{"compound": "monoclinic Zr4Nb2Ga3C3", "space_group": "C2/c", "method": "r2SCAN", "remark": "metallic, and in good metals electrons carry most of the heat", "Pugh's ratio B/G": 1.58, "longitudinal acoustic velocity [km/s]": 6.41, "shear sound velocity [km/s]": 3.75, "average acoustic velocity [km/s]": 4.16, "Debye temperature TD [K]": 492, "minimum lattice thermal conductivity [W/mK]": 1.2}
{"compound": "orthorhombic La3Zn8In3", "space_group": "Immm", "method": "r2SCAN", "C_abs/V of a small sphere in water (400–700 nm) [μm²/μm³]": 17, "C_abs/V of a small sphere in water (700–1350 nm) [μm²/μm³]": 4.0}
{"compound": "MgV4O10", "space_group": "P-1", "system": "at 600 K", "method": "r2SCAN+U", "median free path ℓ of the phonons that carry heat [nm]": 20, "thermal-conductivity-weighted median phonon group velocity [km/s]": 3.5, "median lifetime of heat-carrying phonons [ps]": 5.0}
{"compound": "orthorhombic perovskite BaPuO3", "method": "r2SCAN shifted to the HSE06 gap", "calculated onset–gap separation (E_onset − E_gap) [eV]": 0.29, "direct absorption onset at α = 10 μm⁻¹ [eV]": 3.07, "α at 589 nm (direct transitions only) [per μm]": 0.00, "photovoltaic efficiency limit of a 0.5 μm film from direct optical transitions [%]": 6.7}
{"compound": "HfTiO4", "space_group": "I41/a", "system": "Hf on Ti's site", "method": "HSE06", "E(2+/0) - E_VBM [eV]": 0.66, "E_CBM - E(2+/0) [eV]": 4.30}
{"compound": "K3PS4", "space_group": "Pnma", "method": "r2SCAN+rVV10", "incompressibility [GPa]": 22}
{"compound": "tetragonal Ba2Sr2MnFeTa2O12", "space_group": "P-4m2", "system": "transition: Néel", "method": "HSE06 fit to orders, Monte Carlo", "Néel temperature from HSE06 energy mapping [K]": 165}
{"compound": "CsMgVBr6", "space_group": "C2", "method": "r2SCAN+U+rVV10", "hole effective mass mh* at 4° from [100] [mₑ]": 9.9, "b-axis hole effective mass [mₑ]": 10, "hole mass 4° off the ab-plane normal [mₑ]": 50}
{"compound": "orthorhombic CaY2S3", "space_group": "Immm", "method": "r2SCAN", "Ca 3d projected DOS at the Fermi level (states/eV per Ca atom)": 0.22, "Y 4d projected DOS at the Fermi level (states/eV per Y atom)": 0.74, "S 3p projected DOS at the Fermi level (states/eV per S atom)": 0.061}
{"compound": "monoclinic Cu2CdSiSe3S", "space_group": "Cm", "system": "electrons in the conduction band", "method": "r2SCAN with spin–orbit coupling", "remark": "The undoped crystal's own electrons and holes change the coefficient by 10 μV/K or more up to 10¹⁸ per cm³ at 900 K, and the second set's often at heavier doping and lower temperature too. Those values hang on the gap, and on giving electrons and holes the same relaxation time. r2SCAN usually makes a gap too narrow. HSE06 gives these bands a gap of 1.64 eV", "peak τ-scaled power factor σS²/τ at 600 K under the constraint abs(S) ≥ 100 μV K⁻¹ [×10¹⁰ W/(m K² s)]": 4.0, "peak τ-scaled power factor σS²/τ at 900 K under the constraint abs(S) ≥ 100 μV K⁻¹ [×10¹⁰ W/(m K² s)]": 7.9}
{"compound": "orthorhombic Al5Ge", "space_group": "Cmmm", "method": "r2SCAN", "Al 3p projected DOS at the Fermi level (states/eV per Al atom)": 0.22, "Ge 4s projected DOS at the Fermi level (states/eV per Ge atom)": 0.10, "Ge 4p projected DOS at the Fermi level (states/eV per Ge atom)": 0.26}
{"compound": "Magnéli phase V4O7", "method": "r2SCAN+U", "r.m.s. amplitude of vibration of vanadium parallel to the a axis at 298 K [Å]": 0.059, "u_rms(V) along b at 298 K [Å]": 0.060, "root mean square atomic displacement (V, ∥ c, 298 K) [Å]": 0.059, "r.m.s. amplitude of vibration of oxygen parallel to the a axis at 298 K [Å]": 0.071, "u_rms(O) along b at 298 K [Å]": 0.072, "root mean square atomic displacement (O, ∥ c, 298 K) [Å]": 0.072}
{"compound": "monoclinic IrSbP", "space_group": "P2_1/c", "system": "O at the P position, in the growth environment that most promotes this defect", "method": "r2SCAN with HSE06 band edges", "remark": "further charges may be stable", "ΔHf (EF = E_VBM + Eg/2) [eV]": 2.65}
{"compound": "Bi2Ge3Te6", "space_group": "R-3m", "system": "electrons", "method": "r2SCAN with spin–orbit coupling", "remark": "The undoped crystal's own electrons and holes change the coefficient by 10 μV/K or more up to 10¹⁹ per cm³ at 300 K, up to 10¹⁹ at 600 K and up to 10²⁰ at 900 K, and the second set's often at heavier doping and lower temperature too. Those values, of which some even have their sign reversed, hang on the gap, and on giving electrons and holes the same relaxation time. r2SCAN usually makes a gap too narrow. HSE06 gives these bands a gap of 0.19 eV", "Seebeck coefficient S at T = 600 K and doping concentration 1e+18 cm⁻³ [μV K⁻¹]": 124, "Seebeck coefficient S at T = 600 K and doping concentration 1e+20 cm⁻³ [μV K⁻¹]": -90, "Seebeck coefficient S at T = 600 K and doping concentration 1e+21 cm⁻³ [μV K⁻¹]": -107}
{"compound": "rhombohedral CsBi(SO4)2", "space_group": "R-3", "method": "r2SCAN", "energy above the hull (EAH) [meV per atom]": 23, "atomisation energy per atom [eV/atom]": 4.30, "density [g/cm³]": 4.36, "formation energy with SOC [eV/atom]": -1.614}
{"compound": "epsilon-VO(PO4)", "space_group": "Cc", "system": "at 600 K", "method": "r2SCAN", "frequency at which the normalised accumulated lattice thermal conductivity reaches 50% [cm^-1]": 76, "frequency at which the normalised accumulated lattice thermal conductivity reaches 90% [cm^-1]": 379}
{"compound": "orthorhombic MgAl2O4", "space_group": "Cmcm", "system": "Se at the O position (next to 2 Al and 2 Mg), site fraction 1/40", "method": "PBE0", "calculated largest energy gap near the Fermi level [eV]": 5.662, "calculated HOMO-LUMO gap [eV]": 5.662}
{"compound": "cubic TaN (100) with a hexagonal BN (0001) overlayer, which rearranged", "method": "r2SCAN+rVV10", "remark": "an idealized interface; this method failed its lab check", "inverse interface capacitance 1/Ci (ions frozen) [m²/F]": -5.8, "EOT adder in the frozen-ion approximation [Å]": -2.0}
{"compound": "orthorhombic CaHfO3", "space_group": "Pnma", "method": "r2SCANh", "magnetic moment [μB/atom]": 0.00}
{"compound": "Pnma ScAlO3(100) on R-3 SbI3(10-11)", "method": "r2SCAN+rVV10", "work of separation [J m⁻²]": 0.577, "shortest distance across the interface [Å]": 2.10, "interface dipole barrier [eV]": -0.562}
{"compound": "1T-VS2", "method": "r2SCAN+rVV10", "remark": "has imaginary modes", "frequency of the most unstable phonon mode [cm^-1]": -61}
{"compound": "HfRhPtAl", "space_group": "I-4m2", "system": "Si substituting for Al, 1 in 8", "method": "AM05", "DOS within ~0.4 eV of EF [states/eV per atom]": 0.494}
{"compound": "tetragonal YScZn6", "space_group": "P4/mmm", "system": "Hg at the Zn position (next to 8 Zn), site fraction 1/24", "method": "PET-MAD-S 1.6 (machine-learned potential)", "ΔE_sub [eV]": 0.27}
{"compound": "monoclinic LiYW2O8", "space_group": "P2/c", "system": "calculated at 300 K", "method": "r2SCAN", "median free path ℓ of the phonons that carry heat [nm]": 5.0, "thermal-conductivity-weighted median phonon group velocity [km/s]": 2.1, "median lifetime of heat-carrying phonons [ps]": 2.6}